Calculations on Fr₂NpO₂Br₄ in P2₁/c with r2SCAN+rVV10 yield a volume of the conventional unit cell (Z = 2) of 607.5 Å³. Calculations on Li₂MgGe in F4̄3m with GGA-PBEsol yield a volume of the conventional unit cell (Z = 4) of 260.5 Å³. Calculations on YScTi₂O₆ in P3̄m1 with GGA-PBEsol yield a volume of the conventional unit cell (Z = 1) of 119.3 Å³ and a volume per atom of 11.93 Å³. With r²SCAN, we obtain for FeZrN₂ in R3̄m a volume of the conventional unit cell (hexagonal axes, 12 atoms) of 131.8 Å³. With r²SCAN, we obtain for MgBeSe₂ in I4̄2d a volume of the conventional unit cell (16 atoms) of 341.4 Å³ and a volume per atom of 21.34 Å³. With r2SCAN+U, we obtain for cavoite (CaV₃O₇) a volume of the conventional unit cell of 573.8 Å³ and a number of formula units Z of 4. With GGA-PBEsol, we obtain for ordered Hf₀.₅Zr₀.₅GeO₄ in C2/m a volume of the conventional unit cell (24 atoms) of 264.7 Å³. With r²SCAN, we obtain for CuIn₂ in Fm3̄m a volume of the conventional unit cell of 250.0 Å³ and a number of atoms in the cell of 12. With LDA, we obtain for CdSnAsP in I2₁2₁2₁ a volume of the conventional unit cell (16 atoms) of 416.9 Å³. With PET-OMat-S (machine-learned potential), we obtain for Cu₃Co₄Ag in Cm a volume of the conventional unit cell (16 atoms) of 194.1 Å³. Calculations on ZnIn₂GeN₄ in Pc with r²SCAN yield a volume of the conventional unit cell of 1070 Å³ and a number of formula units Z of 10. With r²SCAN, we obtain for Cu2HfO5 in P1 a volume of the conventional unit cell (80 atoms) of 941.6 Å³ and a volume per atom of 11.77 Å³. Calculations on Mg₂SiGeO₆ in R3 with GGA-PBE yield a volume of the conventional unit cell (hexagonal axes) of 287.0 Å³ and a number of formula units Z of 3. With GGA-PBEsol, we obtain for ordered Ta₀.₅Nb₀.₅PtZn₄ in C2/m a volume of the conventional unit cell (24 atoms) of 348.6 Å³ and a volume per atom of 14.53 Å³. Calculations on thorium dioxide (ThO₂) in Fm3̄m with r2SCAN, at 300 K with vibrations yield a volume of the conventional unit cell (12 atoms) of 177.6 Å³ and a volume per atom of 14.80 Å³. With r²SCAN, we obtain for MnPt2Ni2 in C2/m a volume of the conventional unit cell of 133.9 Å³ and a number of formula units Z of 2. With PBE+D3(BJ), we obtain for ordered ZrSSe₀.₅Te₀.₅ in P3m1 a volume of the conventional unit cell (6 atoms) of 144.0 Å³. Calculations on sinoite (disilicon dinitride oxide) with r²SCAN yield a volume of the conventional unit cell of 237.4 Å³ and a number of formula units Z of 4. Calculations on ZnCo3S8 in P63/mmc with r²SCAN yield a volume of the conventional unit cell (24 atoms) of 390.5 Å³. With PET-OMAD-S+D3(BJ) (machine-learned potential), we obtain for Ga2S2Se in Imm2 a volume of the conventional unit cell (Z = 2) of 210.4 Å³ and a volume per atom of 21.04 Å³. With r2SCAN0, we obtain for EuBiW2O9 in Pnma a volume of the conventional unit cell (52 atoms) of 721.8 Å³. Calculations on GaAl₄N₂As₃ in R3m with PET-OMat-S (machine-learned potential) yield a volume of the conventional unit cell (hexagonal axes) of 543.5 Å³ and a number of formula units Z of 3. Calculations on La3BiO7 in Cmcm with r²SCAN yield a volume of the conventional unit cell of 703.6 Å³ and a number of formula units Z of 4. Calculations on Fe₃GeN₄ in Pmn2₁ with r²SCAN yield a volume of the conventional unit cell of 180.0 Å³, a number of formula units Z of 2 and a volume per atom of 11.25 Å³.